Simulation summary

Crystal	Symmetry	System	Theory	Remark	Result
MgHg2Cd2Te5	I-4m2	hole-type charge carriers	r2SCAN with spin–orbit coupling	The undoped crystal's own electrons and holes change the coefficient by 10 μV/K or more up to 10¹⁸ per cm³ at 600 K and up to 10¹⁹ at 900 K, and the second set's often at heavier doping and lower temperature too. Those values, of which some even have their sign reversed, hang on the gap, and on giving electrons and holes the same relaxation time. r2SCAN usually makes a gap too narrow. HSE06 gives these bands a gap of 0.77 eV	Seebeck coefficient S at T = 600 K and doping concentration 1e+18 cm⁻³ 471 μV K⁻¹; Seebeck coefficient S at T = 600 K and doping concentration 1e+19 cm⁻³ 364 μV K⁻¹; Seebeck coefficient S at T = 600 K and doping concentration 1e+20 cm⁻³ 182 μV K⁻¹; Seebeck coefficient S at T = 600 K and doping concentration 1e+21 cm⁻³ 56 μV K⁻¹
C8H5FeNO2S	P21/m	-	r2SCAN+rVV10	-	per-atom electron population of the occupied N(2p) states 3.8; band center ε_2p − E_VBM of occupied N states -4.24 eV; per-atom electron population of the occupied H(1s) states 0.7; band center ε_1s − E_VBM of occupied H states -6.98 eV; per-atom electron population of the occupied Fe(3d) states 6.7; band center ε_3d − E_VBM of occupied Fe states -2.34 eV
TaNb6MoC4	P3m1	neutral antisite Ta on the Mo sublattice, 48-atom host supercell, chemical potentials taken from the elemental phases	SG4	doubtful: it includes the strain energy of another functional's geometry	formation energy E_f -0.7 eV
Y4CuAg2Al	R-3m	-	DFT (r2SCAN)	-	imaginary dielectric function ε_2 (interband only) at 3 eV 10; imaginary dielectric function ε_2 (interband only) at 5 eV 5.1
IrTeI	P21/m	-	r2SCAN+rVV10	-	hole DOS mass m_dh 2.4 m₀; N_v at room temperature 9.6e+19 cm^-3; VB1–VB2 splitting 0.53 eV
Sr2Eu(BO3)2	C2/m	-	r2SCAN+U	-	mean local plus induced spin moment per Eu atom 7 μB
Sc6AsS5	C2/m	-	DFT (r2SCAN)	-	main component V_zz of the EFG tensor at As 0.27 ×10²¹ V/m²; (V_xx − V_yy)/V_zz at the As site 0.25; abs(C_Q) for As 2.01 MHz; highest zero-field quadrupole resonance frequency of the As nuclei 1.01 MHz
Y2RuPtC	P4/mmm	-	DFT (r2SCAN)	-	minimum Ru–C interatomic distance 1.91 Å; minimum Y–C interatomic distance 2.46 Å; minimum Y–Pt interatomic distance 3.12 Å
scheelite-type lutetium vanadate	-	-	DFT (r2SCAN)	-	formation energy per atom -3.2 eV per atom
Rb2MgThSe4	P2/m	-	r2SCAN+rVV10	-	energy above hull (E_hull) 37 meV/atom; cohesive energy 4.28 eV per atom; density ρ 5.10 g/cm^3; DFT+SOC formation energy -1.702 eV per atom
Ti2GeO6	Ibam	-	DFT (r2SCAN)	-	main component V_zz of the EFG tensor at Ti -1.36 ×10²¹ V/m²; (V_xx − V_yy)/V_zz at the Ti site 0.88; abs(C_Q) for Ti 8.15 MHz; highest zero-field quadrupole resonance frequency of the Ti nuclei 1.60 MHz; main component V_zz of the EFG tensor at Ge 0.42 ×10²¹ V/m²; (V_xx − V_yy)/V_zz at the Ge site 0.62
Ba3Ir4Ge16	I4/mmm	-	DFT (r2SCAN)	-	Drude plasma frequency 2.75 eV; rms electron group velocity at E_F 3.51 ×10⁵ m/s; resistivity–mean free path product (ρλ) 24.9 ×10⁻¹⁶ Ω m²; lowest Drude plasma frequency 2.44 eV; largest intraband plasma frequency 2.89 eV; ρλ product along the best axis 22.4 ×10⁻¹⁶ Ω m²